Simulation summary

Formula  Symmetry  Case  Method  Remark  Result
Ca2Sn3O8  P63mc  -  r2SCAN  -  average Ca vibrational frequency ωav 235 cm-1; average Sn vibrational frequency ωav 203 cm-1; average O vibrational frequency ωav 436 cm-1
ZnInAsTe  R3m  Zn-site Fe, in the growth regime where the defect forms most readily  r²SCAN+rVV10 with HSE06 band edges  further charges may be stable  defect formation energy of the +1 charge state for EF at the valence band edge 0.41 eV; defect formation energy of the 0 charge state for EF at the valence band edge 0.69 eV; defect formation energy of the -1 charge state for EF at the valence band edge 1.98 eV
CaAuCuGe₂  I4̄m2  -  r2SCAN  -  volume per atom 18.9 A^3/atom
Sc₅CoIn₄  P4/mmm  -  r2SCAN  -  mean net atomic charge of Sc from Bader analysis 1.32 e; mean net atomic charge of Co from Bader analysis -1.65 e; mean net atomic charge of In from Bader analysis -1.24 e
Sr4Pd  I4/mmm  -  r²SCAN+rVV10  -  400–700 nm absorption cross section per volume of a sphere in water in the small-particle limit 62 μm²/μm³; 700–1350 nm absorption cross section per volume of a sphere in water in the small-particle limit 6.8 μm²/μm³
MnTiO₄  P2₁/c  -  r²SCAN+U  -  magnetization M 0.00 μB/atom
LaSeF  P4/nmm  on the lattice of YSeF  r2SCAN  -  lowest optical phonon frequency at Γ (imaginary shown as negative) 96.91 cm-1
LaNi₃Cu₂  P6/mmm  -  r2SCAN  -  spectral width of the indefinite-permittivity range 0.00 eV; absorptive part ε2 of the interband dielectric function averaged from 800 to 2500 nm 42
Na₂PtO₂(001)/FeSi(110) heterojunction  -  -  r²SCAN+rVV10 with HSE06 band edges  -  valence band offset of Na₂PtO₂ with respect to FeSi -1.44 eV; conduction band offset of Na₂PtO₂ with respect to FeSi 0.292 eV
LaNiO₂  P4/mmm  -  r²SCAN+U  -  average La vibrational frequency ωav 116 cm-1; average Ni vibrational frequency ωav 203 cm-1; average O vibrational frequency ωav 343 cm-1
Ti₂NiC  Cmcm  -  r2SCAN  -  average atomic basin volume of titanium from Bader analysis 9.2 Å³; average atomic basin volume of nickel from Bader analysis 16.6 Å³; average atomic basin volume of carbon from Bader analysis 13.4 Å³
InGa2Te3  C2/m  Te vacancy, site 4i at 0.47 0 0.68  r²SCAN+rVV10 with HSE06 band edges  -  acceptor level (0/-) above Ev 1.06 eV; acceptor level (0/-) below Ec 0.55 eV; double acceptor level (-/2-) above Ev 1.23 eV; double acceptor level (-/2-) below Ec 0.39 eV
CdScNpO₆  P3̄1c  -  r²SCAN shifted to the HSE06 gap with spin–orbit coupling  -  n⊥c (λ = 589 nm) 2.35; real part of the refractive index for E ∥ c at 589 nm 2.13
chalcopyrite CdGeAs2  I-42d  (101) surface, ending in half a plane of As over Cd, from the bulk band edges  HSE06  -  surface electron affinity χ 4.18 eV
InSnSb  P3m1  under uniaxial strain of +1.5% in the [0001] direction  LAK  -  near-Fermi-level density of states (DOS, window half-width ≈ 0.2 eV) 0.360 states/eV per atom; average vF 7.423 10⁵ m/s
SrBa₂As₂  P3̄m1  -  r2SCAN  -  θD from the mean sound velocity 166.8 K
RbAsS₃  P2₁  -  r²SCAN+rVV10  -  energy above the hull (EAH) 0.0 meV per atom; cohesion energy 3.27 eV atom⁻¹; density 3.11 g cm⁻³
RbIn2TlSe4  P-6m2  +1% biaxial strain in the (10-10) plane  r2SCAN  -  lowest optical phonon frequency at Γ (imaginary shown as negative) 31.28 cm-1; mean clamped-ion dielectric constant 7.625; orientationally averaged refractive index in the long-wavelength limit 2.761
Y₄Rh₃Zn  Pmmm  -  r2SCAN  -  DOS at EF 0.47 per eV per atom
Hf₃WO₈  P4̄m2  -  PBEsol  -  calculated energy gap 0.00 eV
TaNbCu2Al2  Amm2  -  r2SCAN  -  C11 317 GPa; C12 103 GPa; C13 112 GPa; C22 319 GPa; C23 97.8 GPa; C33 329 GPa
ScSF  P4/nmm  -  HSE06  -  calculated energy gap 1.64 eV
FrAtBr₂  R3̄m  -  r²SCAN+rVV10  -  average atomic basin volume of francium from Bader analysis 42.5 Å³; average atomic basin volume of astatine from Bader analysis 44.4 Å³; average atomic basin volume of bromine from Bader analysis 37.8 Å³
Gd₆NpO₁₂  R3̄  -  HSE06  -  calculated energy gap 3.71 eV